Formula & Symmetry & Method & Result \\
\hline
Ag2Hg2Te3O12 & P21/c & r2SCAN & principal component of the electric field gradient at the silver site -4.63 ×10²¹ V/m²; asymmetry parameter η of the Ag EFG tensor 0.52 \\
Mn2NiIr & I-4m2 & r2SCAN & principal component of the electric field gradient at the nickel site -3.08 ×10²¹ V/m²; asymmetry parameter η of the Ni EFG tensor 0.49; magnitude of the Ni quadrupole coupling constant 12.1 MHz; highest pure quadrupole resonance frequency of nickel 6.28 MHz \\
SrCd$_{2}$ intermetallic & No. 74 & r2SCAN & principal component of the electric field gradient at the strontium site 1.47 ×10²¹ V/m²; asymmetry parameter η of the Sr EFG tensor 0.20; magnitude of the Sr quadrupole coupling constant 10.8 MHz; highest pure quadrupole resonance frequency of strontium 1.80 MHz; principal component of the electric field gradient at the cadmium site 5.50 ×10²¹ V/m²; asymmetry parameter η of the Cd EFG tensor 0.65 \\
cesium americium fluoride Cs$_{3}$AmF$_{8}$ & No. 139 & r2SCAN & principal component of the electric field gradient at the fluorine site 9.32 ×10²¹ V/m²; asymmetry parameter η of the F EFG tensor 0.03 \\
potassium thallium niobium chloride KTlNbCl$_{6}$ & No. 163 & r2SCAN+rVV10 & principal component of the electric field gradient at the niobium site 13.9 ×10²¹ V/m²; asymmetry parameter η of the Nb EFG tensor 0.12; magnitude of the Nb quadrupole coupling constant 108 MHz; highest pure quadrupole resonance frequency of niobium 17.9 MHz; principal component of the electric field gradient at the chlorine site 7.91 ×10²¹ V/m²; asymmetry parameter η of the Cl EFG tensor 0.75 \\
scandium tin carbide Sc$_{2}$SnC & No. 166 & r2SCAN & principal component of the electric field gradient at the carbon site 0.47 ×10²¹ V/m²; asymmetry parameter η of the C EFG tensor 0.00 \\
La2Ni4SnSb3 & P-4m2 & r2SCAN & principal component of the electric field gradient at the lanthanum site 3.11 ×10²¹ V/m²; asymmetry parameter η of the La EFG tensor 0.78; magnitude of the La quadrupole coupling constant 15.5 MHz; highest pure quadrupole resonance frequency of lanthanum 3.10 MHz; principal component of the electric field gradient at the tin site -18.3 ×10²¹ V/m²; asymmetry parameter η of the Sn EFG tensor 0.00 \\
AgCrS2 & R-3m & r2SCAN & principal component of the electric field gradient at the sulfur site 4.17 ×10²¹ V/m²; asymmetry parameter η of the S EFG tensor 0.00; magnitude of the S quadrupole coupling constant 7.00 MHz; highest pure quadrupole resonance frequency of sulfur 3.50 MHz \\
barium yttrium telluride BaY$_{2}$Te$_{4}$ & No. 62 & r2SCAN+rVV10 & principal component of the electric field gradient at the barium site 1.04 ×10²¹ V/m²; asymmetry parameter η of the Ba EFG tensor 0.54; magnitude of the Ba quadrupole coupling constant 5.95 MHz; highest pure quadrupole resonance frequency of barium 3.12 MHz \\
MnAsS & P21/c & r2SCAN & principal component of the electric field gradient at the manganese site 1.02 ×10²¹ V/m²; asymmetry parameter η of the Mn EFG tensor 0.54; magnitude of the Mn quadrupole coupling constant 8.14 MHz; highest pure quadrupole resonance frequency of manganese 2.32 MHz; principal component of the electric field gradient at the arsenic site 31.3 ×10²¹ V/m²; asymmetry parameter η of the As EFG tensor 0.19 \\
Sr2Ir4Sn3Bi & P-4m2 & r2SCAN & principal component of the electric field gradient at the strontium site 1.97 ×10²¹ V/m²; asymmetry parameter η of the Sr EFG tensor 0.51; magnitude of the Sr quadrupole coupling constant 14.5 MHz; highest pure quadrupole resonance frequency of strontium 2.37 MHz; principal component of the electric field gradient at the bismuth site -26.3 ×10²¹ V/m²; asymmetry parameter η of the Bi EFG tensor 0.00 \\
TlTiHF$_{6}$ & No. 1 & r2SCAN & principal component of the electric field gradient at the hydrogen site 1.07 ×10²¹ V/m²; asymmetry parameter η of the H EFG tensor 0.09; magnitude of the H quadrupole coupling constant 0.074 MHz; highest pure quadrupole resonance frequency of hydrogen 0.057 MHz \\